Simulation summary

HSE run on antifluorite magnesium methanide finished: total magnetic moment = 0.00 μB per formula unit
r²SCAN run on Hf4CuSi4 [C2/m] finished: total magnetic moment = 0.00 μB per formula unit
r2SCAN+U run on Li2UMoO6 [P1] finished: total magnetic moment = 0.00 μB per formula unit
r²SCAN run on CsLuO2 [No. 186] finished: total magnetic moment = 0.00 μB per formula unit
r2SCAN+U+rVV10 run on RbCaFe2Br8 [P-1] finished: total magnetic moment = 0.00 μB per formula unit
r²SCAN run on BaTa4O11 [No. 182] finished: total magnetic moment = 0.00 μB per formula unit
r²SCAN run on SmMgSb [No. 139] (remark: 4f moments left out) finished: total magnetic moment = 0.00 μB per formula unit
r²SCAN run on SrGdO4 [No. 8] (remark: doubtful: the cells may be in different spin or electronic states, so their differences needn't come from the stated change; another spin order may be lower) finished: total magnetic moment = 6.0 μB per formula unit
MS-B86bl run on ScCo4Zn [No. 216] finished: total magnetic moment = 5.34 μB per formula unit
r²SCAN run on NpAl3 [No. 221] finished: total magnetic moment = 0.00 μB per formula unit
r²SCAN run on Sc3CoNi2 [No. 65] finished: total magnetic moment = 1.03 μB per formula unit
HSE12 run on Mn2Ag2AsS6 [No. 12] (remark: not the ground state) finished: total magnetic moment = 7.00 μB per formula unit
r2SCAN+U run on Rb2KFeF5 [No. 25] finished: total magnetic moment = 0.00 μB per formula unit
r²SCAN run on cobalt monoboride [No. 63] finished: total magnetic moment = 0.00 μB per formula unit
LDA run on HfVN2 [No. 123] (remark: doubtful) finished: total magnetic moment = 0.45 μB per formula unit
r2SCAN+U run on GaZr7Mo8O32 [No. 5] finished: total magnetic moment = 15.00 μB per formula unit
r²SCAN run on CaMn2SnS6 [No. 12] finished: total magnetic moment = 0.00 μB per formula unit
GGA-PBEsol run on HfVO4 [No. 12] finished: total magnetic moment = 1.00 μB per formula unit
r²SCAN run on Na2Hf2Ti2O9 [No. 165] finished: total magnetic moment = 0.00 μB per formula unit
r²SCAN run on Zr2Ta2C3 [R-3m] finished: total magnetic moment = 0.00 μB per formula unit
r2SCAN+rVV10 run on Sc5BSe4 [No. 87] finished: total magnetic moment = 0.00 μB per formula unit
r2SCAN+D4 run on gadolinium copper oxide [No. 139] (remark: in its own antiferromagnetic order) finished: total magnetic moment = 0.00 μB per formula unit
r2SCAN+rVV10 run on antiperovskite rubidium auride oxide [No. 221] finished: total magnetic moment = 0.00 μB per formula unit
r2SCAN+rVV10 run on Hf3Sn2S8 [No. 55] finished: total magnetic moment = 0.00 μB per formula unit